Calculated properties

Task: estimate the r2SCAN result for Ge3 Pt2 Se5 in R-3m (at 12 GPa).
Answer: mean atomic volume 17.8 A^3/atom

Q: What does r2SCAN give for Hf3 In2 Ir6 Mg1 in Immm?
A: The mean interatomic distance between indium and its 8 nearest neighbouring atoms is 2.811 Å.